Simulation summary

At the r2SCAN with HSE06 band edges level, V_O in Li3Zn2SbO6 (space group C2/m) (site 4i at 0.26 0 0.73) (remark: further charges may be stable) shows a ZPL of the conduction-band-to-defect transition (initial charge state +2) of 2.30 eV, a reorganization energy for electron capture by the q = +2 defect of 1.52 eV, a mean phonon energy ħω for electron capture at q = +2 of 48 meV, a lower bound on the Huang–Rhys factor S for electron capture in charge state +2 of 31.5, a classical CC-diagram barrier to nonradiative electron trapping by a defect of charge +2 of 0.10 eV and a peak emission energy E_em for electron capture at charge +2 (if radiative) of 0.77 eV.
At the r2SCAN with HSE06 band edges level, N_O in Ruddlesden–Popper Ba3Zr2O7 (site 8g at 0 0.5 0.1) shows a ZPL of the conduction-band-to-defect transition (initial charge state 0) of 2.73 eV, a reorganization energy for electron capture by the q = 0 defect of 1.09 eV, a mean phonon energy ħω for electron capture at q = 0 of 52 meV, a lower bound on the Huang–Rhys factor S for electron capture in charge state 0 of 21.0, a classical CC-diagram barrier to nonradiative electron trapping by a defect of charge 0 of 0.61 eV and a peak emission energy E_em for electron capture at charge 0 (if radiative) of 1.64 eV.
At the r2SCAN+rVV10 with HSE06 band edges level, V_P in CdInPSe (space group R3m) (remark: further charges may be stable) shows a ZPL of the conduction-band-to-defect transition (initial charge state +3) of 0.78 eV, a reorganization energy for electron capture by the q = +3 defect of 0.65 eV, a mean phonon energy ħω for electron capture at q = +3 of 9 meV, a lower bound on the Huang–Rhys factor S for electron capture in charge state +3 of 71.1 and a classical CC-diagram barrier to nonradiative electron trapping by a defect of charge +3 of 0.01 eV.
At the HSE06 level, O_i in ε-MoO3 shows an E_ZPL (hole capture, initial charge 0) of 1.83 eV, a relaxation energy E_rel (hole capture, initial charge 0) of 1.32 eV, an avg. phonon energy (h⁺ capture at q = 0) of 81 meV, a lower bound on the HR factor for hole capture at charge 0 of 16.2 and a classical hole capture barrier (q = 0) of 0.05 eV.
At the r2SCAN with HSE06 band edges level, Sn_Bi in SrBi6O4(PO4)4 (space group P-1) (site 2i at 0.19 0.7 0.67) (remark: further charges may be stable) shows a ZPL of the conduction-band-to-defect transition (initial charge state 0) of 2.62 eV, a reorganization energy for electron capture by the q = 0 defect of 1.29 eV, a mean phonon energy ħω for electron capture at q = 0 of 59 meV, a lower bound on the Huang–Rhys factor S for electron capture in charge state 0 of 22.0, a classical CC-diagram barrier to nonradiative electron trapping by a defect of charge 0 of 0.34 eV and a peak emission energy E_em for electron capture at charge 0 (if radiative) of 1.33 eV.
According to r2SCAN with HSE06 band edges, V_N in beta-SrCN2 has an E_ZPL (hole capture, initial charge 0) of 3.57 eV, a relaxation energy E_rel (hole capture, initial charge 0) of 1.14 eV, an avg. phonon energy (h⁺ capture at q = 0) of 112 meV, a classical hole capture barrier (q = 0) of 1.30 eV, a PL peak position for radiative hole capture by the 0 charge state of 2.43 eV and a photoluminescence linewidth at room temperature for recombination of a valence-band hole with the defect in charge state 0 of 0.85 eV.
At the r2SCAN with HSE06 band edges level, Zr on Y's site in Y2Hf2O5Se2 (space group I4/mmm) shows an E_ZPL (hole capture, initial charge 0) of 2.19 eV, a relaxation energy E_rel (hole capture, initial charge 0) of 0.73 eV, an avg. phonon energy (h⁺ capture at q = 0) of 31 meV, a lower bound on the HR factor for hole capture at charge 0 of 23.6 and a PL peak position for radiative hole capture by the 0 charge state of 1.45 eV.
At the r2SCAN with HSE06 band edges level, O_i in Sr6SnO8 (space group Fm-3m) shows an E_ZPL (hole capture, initial charge -1) of 2.71 eV and a classical hole capture barrier (q = -1) of 0.01 eV.